DFT results

We ran PBE+D3 on In3GaSb2As2 (P-4m2) and found that its volume of the unit cell is 495.3 Å³ and its number of formula units Z is 2. We ran r²SCAN+U on MnO(OH)2 (Ama2) and found that its volume of the unit cell (Z = 4) is 202.6 Å³. We ran r2SCAN meta-GGA on SrRhCu (Imma) and found that its volume of the unit cell (Z = 4) is 221.9 Å³ and its volume per atom is 18.49 Å³. We ran PET-OMAD-S (machine-learned potential) on Ge3Si3N8 (C2) and found that its volume of the unit cell (28 atoms) is 292.1 Å³. We ran PET-OMat-S (machine-learned potential) on antifluorite Mg2Pb and found that its volume of the unit cell is 330.1 Å³, its number of formula units Z is 4 and its volume per atom is 27.51 Å³. We ran HSE06+D3 on OsHBr4Cl2 (P-1) and found that its volume of the unit cell (Z = 1) is 227.9 Å³. When Nb2WMoS8 (P-6m2) is calculated with GFN1-xTB (tight binding) (remark: doubtful: it relaxed to a cell whose proportions differ from the given one's by over 8%), the volume of the unit cell (12 atoms) is 202.4 Å³. When Rb2SnO3 (Cmcm) is calculated with HSE06 hybrid DFT, the volume of the unit cell is 463.4 Å³ and the number of formula units Z is 4.